G0W0 from r²SCAN gives trigonal OsMgSrO<sub>6</sub> (space group P-31c, no. 163) a bandgap calculated with G0W0 of 2.71 eV.
G0W0 from r²SCAN predicts that tetragonal ZnPbLi<sub>2</sub>O<sub>4</sub> (space group I-42m, no. 121) has a bandgap calculated with G0W0 of 2.63 eV.
derived from G0W0 from r²SCAN gives Nb3TeI7 (space group P3m1) (gap: G0W0, wavelength: 1064, thickness: 500) a bandgap calculated with G0W0 of 1.08 eV.